PBEsol, harmonic gives BaBe2N2 (space group I4/mcm) a lowest zone-centre optic phonon wavenumber calculated with PBEsol (negative when imaginary) of 85 cm^-1, a GGA-PBEsol frequency of the top Gamma-point phonon excluding the LO shift of 1007 cm^-1, a PBEsol-calculated frequency of the lowest-lying cell-doubling phonon (negative for an unstable mode) of 75 cm^-1, a PBEsol frequency of the most unstable phonon mode (negative, or 0 if no mode is unstable) of 0 cm^-1, an ω_max (PBEsol phonons) of 1045 cm^-1 and a centroid of the PBEsol phonon density of states of 477 cm^-1.
PBEsol, harmonic gives Na5CuO2Te (space group P4/mmm, No. 123) (element: Na) a lowest zone-centre optic phonon wavenumber calculated with PBEsol (negative when imaginary) of 92 cm^-1, a GGA-PBEsol frequency of the top Gamma-point phonon excluding the LO shift of 640 cm^-1, a PBEsol-calculated frequency of the lowest-lying cell-doubling phonon (negative for an unstable mode) of 28 cm^-1, a PBEsol frequency of the most unstable phonon mode (negative, or 0 if no mode is unstable) of 0 cm^-1, an ω_max (PBEsol phonons) of 691 cm^-1 and a centroid of the PBEsol phonon density of states of 200 cm^-1.